crystal & symmetry & method & result \\
\hline
Ta₄Mn & I4/m & r²SCAN & volume of the conventional unit cell 166.1 Å³; number of formula units Z 2 \\
Cu₂InAlO₅ & P6₃/mmc & GGA-PBEsol & volume of the conventional unit cell (Z = 2) 201.6 Å³; volume per atom 11.20 Å³ \\